Calculations on Cs2Fe2Br7 [No. 8] with r2SCAN+U+rVV10 yield an E(VB) − E(VB−1) in the spin channel of the valence-band maximum of 0.56 eV and an E_VBM − E_VBM(opposite spin) of 0.37 eV.